First-principles data

compound & symmetry & theory & result \\
\hline
RbTlMgF6 & Imma & r2SCAN & principal EFG component Vzz at the Mg site -1.94 ×10²¹ V/m²; (Vxx − Vyy)/Vzz at the Mg site 0.04; Mg quadrupolar coupling magnitude 9.31 MHz; highest zero-field quadrupole resonance frequency of the Mg nuclei 2.79 MHz \\
LiCaRhF6 & No. 163 & r2SCAN & principal EFG component Vzz at the Li site -0.024 ×10²¹ V/m²; (Vxx − Vyy)/Vzz at the Li site 0.00; Li quadrupolar coupling magnitude 0.023 MHz; highest zero-field quadrupole resonance frequency of the Li nuclei 0.012 MHz; principal EFG component Vzz at the Ca site -1.25 ×10²¹ V/m²; (Vxx − Vyy)/Vzz at the Ca site 0.00 \\
Sc3GeN & No. 127 & r2SCAN & principal EFG component Vzz at the Ge site 7.26 ×10²¹ V/m²; (Vxx − Vyy)/Vzz at the Ge site 0.23; Ge quadrupolar coupling magnitude 34.4 MHz; highest zero-field quadrupole resonance frequency of the Ge nuclei 5.71 MHz; principal EFG component Vzz at the N site 0.67 ×10²¹ V/m²; (Vxx − Vyy)/Vzz at the N site 0.00 \\
CaIr2In5 & No. 71 & r2SCAN & principal EFG component Vzz at the Ca site 3.13 ×10²¹ V/m²; (Vxx − Vyy)/Vzz at the Ca site 0.39; Ca quadrupolar coupling magnitude 3.08 MHz; highest zero-field quadrupole resonance frequency of the Ca nuclei 0.650 MHz \\
Sr2PaScBi4 & P2/m & r2SCAN+rVV10 & principal EFG component Vzz at the Sc site -0.067 ×10²¹ V/m²; (Vxx − Vyy)/Vzz at the Sc site 0.65; Sc quadrupolar coupling magnitude 0.358 MHz; highest zero-field quadrupole resonance frequency of the Sc nuclei 0.073 MHz \\
V2CAs MAX phase & - & r2SCAN & principal EFG component Vzz at the As site -9.68 ×10²¹ V/m²; (Vxx − Vyy)/Vzz at the As site 0.00; As quadrupolar coupling magnitude 72.8 MHz; highest zero-field quadrupole resonance frequency of the As nuclei 36.4 MHz \\
LiGd4AuO8 & No. 65 & r2SCAN & principal EFG component Vzz at the Li site 0.34 ×10²¹ V/m²; (Vxx − Vyy)/Vzz at the Li site 0.00; Li quadrupolar coupling magnitude 0.331 MHz; highest zero-field quadrupole resonance frequency of the Li nuclei 0.166 MHz \\
NaLaCu2F8 & No. 97 & r2SCAN+U & principal EFG component Vzz at the Na site 0.114 ×10²¹ V/m²; (Vxx − Vyy)/Vzz at the Na site 0.00; Na quadrupolar coupling magnitude 0.288 MHz; highest zero-field quadrupole resonance frequency of the Na nuclei 0.144 MHz; principal EFG component Vzz at the La site 7.02 ×10²¹ V/m²; (Vxx − Vyy)/Vzz at the La site 0.00 \\
Sr2TaVO6 & No. 87 & r2SCAN+U & principal EFG component Vzz at the Sr site -2.54 ×10²¹ V/m²; (Vxx − Vyy)/Vzz at the Sr site 0.00; Sr quadrupolar coupling magnitude 18.8 MHz; highest zero-field quadrupole resonance frequency of the Sr nuclei 3.13 MHz; principal EFG component Vzz at the Ta site -4.17 ×10²¹ V/m²; (Vxx − Vyy)/Vzz at the Ta site 0.00 \\
Y4GaSnN & No. 63 & r2SCAN & principal EFG component Vzz at the Ga site -2.75 ×10²¹ V/m²; (Vxx − Vyy)/Vzz at the Ga site 0.07; Ga quadrupolar coupling magnitude 11.4 MHz; highest zero-field quadrupole resonance frequency of the Ga nuclei 5.68 MHz; principal EFG component Vzz at the Sn site -6.37 ×10²¹ V/m²; (Vxx − Vyy)/Vzz at the Sn site 0.01 \\
NbMo4Ir5 & P4/mmm & r2SCAN & principal EFG component Vzz at the Nb site -3.21 ×10²¹ V/m²; (Vxx − Vyy)/Vzz at the Nb site 0.00; Nb quadrupolar coupling magnitude 24.8 MHz; highest zero-field quadrupole resonance frequency of the Nb nuclei 4.14 MHz \\
AgAlTe2 & I-42d & r2SCAN+rVV10 & principal EFG component Vzz at the Te site -19.5 ×10²¹ V/m²; (Vxx − Vyy)/Vzz at the Te site 0.82 \\
NaBi3O4Cl2 & Amm2 & r2SCAN & principal EFG component Vzz at the Na site 0.79 ×10²¹ V/m²; (Vxx − Vyy)/Vzz at the Na site 0.09; Na quadrupolar coupling magnitude 1.98 MHz; highest zero-field quadrupole resonance frequency of the Na nuclei 0.993 MHz; principal EFG component Vzz at the O site -6.98 ×10²¹ V/m²; (Vxx − Vyy)/Vzz at the O site 0.21 \\
Zr2Cr2Ge2C & No. 12 & r2SCAN & principal EFG component Vzz at the C site -2.16 ×10²¹ V/m²; (Vxx − Vyy)/Vzz at the C site 0.23 \\
CsNdP4O12 & No. 4 & r2SCAN & principal EFG component Vzz at the Cs site -5.36 ×10²¹ V/m²; (Vxx − Vyy)/Vzz at the Cs site 0.81; Cs quadrupolar coupling magnitude 0.444 MHz; highest zero-field quadrupole resonance frequency of the Cs nuclei 0.088 MHz \\
SrAu4In6 & No. 121 & r2SCAN & principal EFG component Vzz at the Sr site 6.95 ×10²¹ V/m²; (Vxx − Vyy)/Vzz at the Sr site 0.00; Sr quadrupolar coupling magnitude 51.3 MHz; highest zero-field quadrupole resonance frequency of the Sr nuclei 8.55 MHz \\